We ran DFT-r2SCAN on Al2AuNb (P4/mmm) and found that its unit cell volume (4 atoms) is 65.36 Å³.
We ran BLYP on FeTiTe (F-43m) and found that its unit cell volume (Z = 4) is 215.4 Å³.
We ran DFT-r2SCAN on SrNi3 (R-3m) and found that its unit cell volume (hexagonal axes, Z = 9) is 555.0 Å³ and its volume per atom is 15.42 Å³.
We ran vdW-DF2 on Bi4Pd3Ce3 (I-43d) and found that its unit cell volume (Z = 4) is 1156 Å³.
When Sn3Si2 (I41/amd) is calculated with DFT-r2SCAN, the unit cell volume is 571.2 Å³ and the number of formula units Z is 4.
When chalcopyrite TlAgSe2 is calculated with DFT (LDA), the unit cell volume (Z = 4) is 451.7 Å³.
When InPbCl3 (R-3) is calculated with r2SCAN+rVV10, the unit cell volume (hexagonal axes) is 899.4 Å³ and the number of formula units Z is 6.
We ran DFT-r2SCAN on FeCrNb (Amm2) and found that its unit cell volume (Z = 8) is 329.0 Å³.
We ran HSEsol on rocksalt tin(II) sulfide and found that its unit cell volume is 187.8 Å³ and its number of formula units Z is 4.
When SrGe2O5 (Cmce) is calculated with DFT-HSE06, the unit cell volume is 734.1 Å³ and the number of atoms in the cell is 64.
When Rh2Mo (Pnma) is calculated with DFT-r2SCAN, the unit cell volume is 170.4 Å³ and the number of formula units Z is 4.
When Fe7Zr4Si (R-3m) is calculated with DFT-r2SCAN, the unit cell volume (hexagonal axes, 36 atoms) is 534.2 Å³ and the volume per atom is 14.84 Å³.
We ran DFT-PBEsol on Zn2KCsP2 (P-3m1) and found that its unit cell volume is 153.3 Å³ and its number of atoms in the cell is 6.
We ran DFT-PBE on CoTiGe (P-62m) and found that its unit cell volume (9 atoms) is 124.1 Å³ and its volume per atom is 13.78 Å³.
We ran GFN1-xTB (tight binding) on Pb4Te3Se (Pm-3m) and found that its unit cell volume is 233.5 Å³ and its number of atoms in the cell is 8.
We ran DFT-r2SCAN on Hg4SSe3 (R3m) and found that its unit cell volume (hexagonal axes) is 687.6 Å³ and its number of formula units Z is 3.